First-principles data

formula & space group & functional & net magnetic moment [μB per atom] \\
\hline
TaNiPt2 & Pmmn & r2SCAN & 0.00 \\